HSE predicts that Na2PbGeSe4 (Cm, no. 8) has a computed band gap of 2.2 eV.

HSE predicts that AlGa3Sb3As (Pm) has a formation energy of -0.3 eV per atom.